formula & symmetry & functional & remark & result \\
\hline
Ag₄HgSi₂S₇ & Cc & DFT-r2SCAN & signs depend on the cell's orientation & piezoelectric matrix element d11 (strain-charge form) -1.7 pC/N; piezoelectric matrix element d12 (strain-charge form) -5.8 pC/N; piezoelectric matrix element d13 (strain-charge form) 5.4 pC/N; piezoelectric matrix element d15 (strain-charge form) 11.8 pC/N; piezoelectric matrix element d24 (strain-charge form) -17.0 pC/N; piezoelectric matrix element d26 (strain-charge form) -31.8 pC/N \\
Al₇Te₁₀ & R32 & r²SCAN+rVV10 and r²SCAN & signs depend on the cell's orientation & piezoelectric matrix element d11 (strain-charge form) 1.5 pC/N; piezoelectric matrix element d14 (strain-charge form) -1.2 pC/N \\
Ti₂Ru₃Sb₂ & R3m & DFT-r2SCAN & signs depend on the cell's orientation & piezoelectric matrix element d15 (strain-charge form) 7.3 pC/N; piezoelectric matrix element d22 (strain-charge form) 5.3 pC/N; piezoelectric matrix element d31 (strain-charge form) 1.4 pC/N; piezoelectric matrix element d33 (strain-charge form) -3.6 pC/N \\
BiSbTe₃ & R3m & r²SCAN+rVV10 and r²SCAN & signs depend on the cell's orientation & piezoelectric matrix element d15 (strain-charge form) 10.1 pC/N; piezoelectric matrix element d22 (strain-charge form) 5.0 pC/N; piezoelectric matrix element d31 (strain-charge form) -0.9 pC/N; piezoelectric matrix element d33 (strain-charge form) 5.8 pC/N \\
LaY₇O₁₂ & I2₁2₁2₁ & DFT-r2SCAN & signs depend on the cell's orientation & piezoelectric matrix element d14 (strain-charge form) 1.1 pC/N; piezoelectric matrix element d25 (strain-charge form) 0.8 pC/N; piezoelectric matrix element d36 (strain-charge form) 0.7 pC/N \\
HgCd₄Te₅ & R3m & r²SCAN+rVV10 and r²SCAN & signs depend on the cell's orientation & piezoelectric matrix element d15 (strain-charge form) -2.2 pC/N; piezoelectric matrix element d22 (strain-charge form) -2.1 pC/N; piezoelectric matrix element d31 (strain-charge form) -1.4 pC/N; piezoelectric matrix element d33 (strain-charge form) 2.8 pC/N \\
GeRuS & Pmn21 & DFT-r2SCAN & signs depend on the cell's orientation & piezoelectric matrix element d15 (strain-charge form) 2.1 pC/N; piezoelectric matrix element d24 (strain-charge form) 3.5 pC/N; piezoelectric matrix element d31 (strain-charge form) 1.0 pC/N; piezoelectric matrix element d32 (strain-charge form) 0.6 pC/N; piezoelectric matrix element d33 (strain-charge form) 2.2 pC/N \\
LaP2 & Cc & DFT-r2SCAN & signs depend on the cell's orientation & piezoelectric matrix element d31 (strain-charge form) -0.9 pC/N; piezoelectric matrix element d32 (strain-charge form) 1.6 pC/N; piezoelectric matrix element d33 (strain-charge form) -0.9 pC/N; piezoelectric matrix element d35 (strain-charge form) -2.2 pC/N \\
NbOI₃ (niobium oxide triiodide) & C2 & r²SCAN+rVV10 and r²SCAN & signs depend on the cell's orientation & piezoelectric matrix element d14 (strain-charge form) 0.0 pC/N; piezoelectric matrix element d16 (strain-charge form) -3.5 pC/N; piezoelectric matrix element d21 (strain-charge form) 4.5 pC/N; piezoelectric matrix element d22 (strain-charge form) -39.2 pC/N; piezoelectric matrix element d23 (strain-charge form) 10.3 pC/N; piezoelectric matrix element d25 (strain-charge form) 2.6 pC/N \\
In₃AlSb₄ & I4̄2m & r²SCAN+rVV10 and r²SCAN & signs depend on the cell's orientation & piezoelectric matrix element d14 (strain-charge form) 3.0 pC/N; piezoelectric matrix element d36 (strain-charge form) 3.3 pC/N \\
GaAl₂N₃ & Cc & DFT-r2SCAN & signs depend on the cell's orientation & piezoelectric matrix element d31 (strain-charge form) 0.7 pC/N; piezoelectric matrix element d32 (strain-charge form) 0.7 pC/N; piezoelectric matrix element d33 (strain-charge form) -1.4 pC/N; piezoelectric matrix element d35 (strain-charge form) 0.0 pC/N \\
cubic zirconium tungstate & P2₁3 & DFT-r2SCAN & signs depend on the cell's orientation & piezoelectric matrix element d14 (strain-charge form) 6.3 pC/N \\